Calculated properties

Calculations on RuPt5 (space group C2/m) with r2SCAN meta-GGA yield a density of states within about 0.2 eV of the Fermi level of 1.365 states/eV per atom. With HSE06 hybrid DFT, we obtain for SrCoSi (space group P4/nmm, no. 129) a density of states within about 0.2 eV of the Fermi level of 0.405 states/eV per atom, a shear modulus (Hill average) of 32.57 GPa, a Young's modulus (Hill average) of 77.56 GPa, an elastic constant C11 of 151.6 GPa, an elastic constant C12 of 15.37 GPa and an elastic constant C13 of 17.38 GPa. Calculations on Cr3Pt7 (space group C2/m, no. 12) with DFT (PBEsol) yield a density of states within about 0.2 eV of the Fermi level of 1.128 states/eV per atom, a spin polarisation near the Fermi level of 60.78 % and a largest spin moment on one atom of 2.692 μB. Experimentally, Cr1.2Pt2.8 (alloy, Cu3Au type, Pm-3m) has an ordered moment of 2.56 μB (for Cr, 300 K, assuming equal Cr moment on both sites, neutron diffraction plus magnetization). With r2SCAN meta-GGA, we obtain for BaIn4GeSi2 (space group P4/mmm) a density of states within about 0.2 eV of the Fermi level of 0.418 states/eV per atom. With SCAN+rVV10, we obtain for WRh (space group Pmma, no. 51) a density of states within about 0.2 eV of the Fermi level of 0.714 states/eV per atom and a mean Fermi velocity of 5.152 10⁵ m/s. Calculations on B2 CoFe with DFT (PBEsol) yield a density of states within about 0.2 eV of the Fermi level of 0.825 states/eV per atom, a mean Fermi velocity of 3.618 10⁵ m/s, a spin polarisation near the Fermi level of -62.20 % and a largest spin moment on one atom of 2.715 μB. In the lab, it shows an ordered moment of 2.9 μB (for Fe, ordered alloy, neutron diffraction and magnetometer). Calculations on ordered SrPt2Ga1.5Al0.5 (space group P-4m2, no. 115) with DFT (PBEsol) yield a density of states within about 0.2 eV of the Fermi level of 0.491 states/eV per atom. With HSE06 hybrid DFT, we obtain for ScAuIn5 (space group P4/mmm, no. 123) (remark: doubtful: the k-mesh, or the interpolation on it, may be too coarse) a density of states within about 0.2 eV of the Fermi level of 0.362 states/eV per atom. Calculations on MnCu2Ga (space group Fm-3m, no. 225) (I4/mmm before relaxation) with r2SCAN meta-GGA yield a density of states within about 0.2 eV of the Fermi level of 0.308 states/eV per atom, a mean Fermi velocity of 8.299 10⁵ m/s, a spin polarisation near the Fermi level of -10.63 %, a shear modulus (Hill average) of 37.38 GPa, a Young's modulus (Hill average) of 102.1 GPa and an elastic constant C11 of 135.9 GPa. Calculations on TiNi2 (space group Immm, no. 71) with BEEF-vdW yield a density of states within about 0.2 eV of the Fermi level of 0.727 states/eV per atom and a mean Fermi velocity of 2.941 10⁵ m/s. With DFT-LDA, we obtain for an isolated sheet of vanadium(III) oxychloride (in-plane strain: +2.4%, biaxial) a density of states within about 0.2 eV of the Fermi level of 0.825 states/eV per atom, a spin polarisation near the Fermi level of 96.99 %, a largest spin moment on one atom of 1.859 μB, an energy relative to the unstrained cell of 10.09 meV/atom and a mean in-plane stress, positive in tension of 3.569 N/m. With SCAN, we obtain for Ga3PSb2 (space group P3m1, no. 156) (using the Ga3PAs2 cell parameters) a density of states within about 0.2 eV of the Fermi level of 0.027 states/eV per atom. Calculations on the (101) surface of Ag3Cu2 (space group P4/nmm) (5.6 Å film) with r2SCAN meta-GGA yield a density of states within about 0.2 eV of the Fermi level of 0.273 states/eV per atom. With HSE06 hybrid DFT, we obtain for RhNiCu3Al5 (space group P4mm, no. 99) (biaxially strained by -2% in the (100) plane) a density of states within about 0.2 eV of the Fermi level of 0.185 states/eV per atom, an energy relative to the unstrained cell of 3.097 meV/atom and a mean in-plane stress, positive in tension of -2.312 GPa. With r2SCAN+D3(BJ), we obtain for 1T-silicon ditelluride (space group P-3m1, no. 164) (uniaxial [11-20] strain of -1%) a density of states within about 0.2 eV of the Fermi level of 0.392 states/eV per atom, a mean Fermi velocity of 5.201 10⁵ m/s, an energy relative to the unstrained cell of 0.416 meV/atom and a uniaxial stress, positive in tension of -0.507 GPa. With OFR2, we obtain for Ta2AuMg (space group P4/mmm, no. 123) a density of states within about 0.2 eV of the Fermi level of 0.735 states/eV per atom and a mean Fermi velocity of 4.548 10⁵ m/s. With HISS, we obtain for YSc3C2Te2 (space group P3m1, no. 156) a density of states within about 0.2 eV of the Fermi level of 0.138 states/eV per atom. Calculations on the (100) surface of Mg2HfGa5 (space group I4/mmm) (8.0 Å film) with HSE06 hybrid DFT yield a density of states within about 0.2 eV of the Fermi level of 0.406 states/eV per atom. With SCAN, we obtain for L12 Fe3Pt (biaxially strained by -3% in the (111) plane) a density of states within about 0.2 eV of the Fermi level of 0.747 states/eV per atom, a mean Fermi velocity of 3.743 10⁵ m/s, a spin polarisation near the Fermi level of -66.48 % and a largest spin moment on one atom of 2.983 μB. As measured, unstrained Fe3Pt (ordered fcc, Pm-3m) has an ordered moment of 2.7 μB (for Fe). Calculations on a Zr4NbPd3(110) slab (space group P4/mmm, no. 123) (7.2 Å slab) with r2SCAN meta-GGA yield a density of states within about 0.2 eV of the Fermi level of 1.304 states/eV per atom. With SCAN, we obtain for PtNiAgAl3 (space group P4mm, no. 99) a density of states within about 0.2 eV of the Fermi level of 0.281 states/eV per atom. Calculations on Pd3Te2 (space group Cmcm, no. 63) with DFT-LDA yield a density of states within about 0.2 eV of the Fermi level of 0.609 states/eV per atom. With DFT (PBEsol), we obtain for the (11-20) surface of Ag3Cu2Al3 (space group R3m) (7.1 Å film) (remark: doubtful) a density of states within about 0.2 eV of the Fermi level of 0.338 states/eV per atom. Calculations on YCrSi (space group P4/nmm, no. 129) with HSE06 hybrid DFT (remark: not the ground state; doubtful) yield a density of states within about 0.2 eV of the Fermi level of 0.813 states/eV per atom, an elastic constant C11 of 105.1 GPa, an elastic constant C12 of 168.6 GPa, an elastic constant C13 of 66.02 GPa, an elastic constant C33 of 158.4 GPa and an elastic constant C44 of 70.09 GPa.